Co3Al4 (space group R-3m) by DFT-r2SCAN (remark: metallic, and in good metals electrons carry most of the heat) => B/G ratio 1.45, longitudinal sound velocity 7.00 km s⁻¹, transverse speed of sound 4.20 km s⁻¹, Debye sound velocity v_D 4.64 km s⁻¹, T_D 592 K, theoretical minimum κ_L 1.6 W m⁻¹ K⁻¹
bismuth oxyselenide (Bi2O2Se) (space group C2/c) by r2SCAN+rVV10 => maximum phonon frequency 539 cm-1, frequency of the uppermost LO branch as q → 0 539 cm-1, average phonon frequency 193 cm-1, Debye temperature θ_D from the average phonon frequency 370 K, largest frequency gap in the phonon band structure 16 cm-1, ZPVE 35.9 meV atom⁻¹
BaSrHfZrO6 (space group P21), temperature: 300 K by DFT-r2SCAN => grain-interior phonon thermal conductivity parallel to a at 100 nm grain size 2.0 W m⁻¹ K⁻¹, intragrain lattice thermal conductivity along b for a grain size of 100 nm 2.1 W m⁻¹ K⁻¹, single-grain lattice thermal conductivity κ_l (c axis, 100 nm grain) 1.5 W m⁻¹ K⁻¹
Ir2PdZn4 (space group I4/mmm) by DFT-r2SCAN => plasma energy ħω_p 4.48 eV, square root of the mean-square Fermi velocity 8.23 ×10⁵ m/s, interconnect figure of merit ρλ 21.3 ×10⁻¹⁶ Ω m², lowest free-carrier plasma energy 3.57 eV, Drude plasma energy (maximum over directions) 4.87 eV, ρλ along the most favorable axis 18.4 ×10⁻¹⁶ Ω m²
aluminum orthoniobate (AlNbO4) (space group P21212), (100) in-plane biaxial strain of +1% by DSH => calculated band gap 4.52 eV
InAlNSb (space group P3m1) by DFT-HSE06 => DOS near E_F (about ±0.2 eV) 0.117 states/eV per atom
Ag2TeF6 (space group P42/mnm), positive charge carriers (holes) by r2SCAN + SOC => S (600 K, doping 1e+18 cm⁻³) 743 uV/K, S (600 K, doping 1e+19 cm⁻³) 545 uV/K, S (600 K, doping 1e+20 cm⁻³) 346 uV/K, S (600 K, doping 1e+21 cm⁻³) 146 uV/K
PbB4O7 (space group Pmn21) by r2SCAN+rVV10 => rigidity modulus 131 GPa, elastic modulus (E) 311 GPa
Hf2SnSe6, neutral Hf-on-Sn antisite in a sheet, 36-atom cell by HSEsol => ionisation energy 6.41 eV
BeGeN2 (space group Pna21) by AFQMC on cohesion (with the RPA's size correction) => AFQMC atomization energy per atom 5.11 eV/atom, relative correlation contribution to the cohesive energy 40 %
zinc monoxide (ZnO) (space group R3m) by DFT-r2SCAN (remark: signs depend on the cell's orientation) => electronic contribution to the Pockels coefficient r33 4.81 pm/V, electronic contribution to the Pockels coefficient r13 -2.09 pm/V, electronic contribution to the Pockels coefficient r51 -2.07 pm/V, electronic contribution to the Pockels coefficient r22 1.06 pm/V
Cs(NH3)NH2 (space group Pnma) by DFT-r2SCAN (remark: elastically unstable) => C11 17.7 GPa, C12 6.8 GPa, C13 12.7 GPa, C22 32.0 GPa, C23 9.0 GPa, C33 22.8 GPa
CsLaW2O8 (space group C2/c) by DFT-r2SCAN => hull distance 0.0 meV atom⁻¹, energy of cohesion 6.37 eV/atom, calculated density 7.18 g/cm3, SOC-corrected formation energy -2.753 eV/atom
wurtsalt ZnZrN2 (space group P3m1), Nb on Zr's site by r2SCAN with HSE06 band edges (remark: further charges may be stable) => (0/+) donor level above the valence band 2.30 eV, (-/0) acceptor level above the valence band 2.62 eV
Ti4Mn3Cu (space group P4/mmm) by r2SCAN + SOC => orbital magnetic moment of copper with spins along c -0.001 μ_B, orbital magnetic moment of copper with spins along the a axis 0.002 μ_B
Y4IrSe2 (space group Cmcm) by r2SCAN+rVV10 => net spin moment μ_S from a spin-orbit calculation 0.33 μB per formula unit